| compound | symmetry | theory | cell volume (Z = 2) [Å³] |
|---|---|---|---|
| tetragonal HfNi2Ru4Sc5 | I4/mmm | DFT (PBEsol) | 378.3 |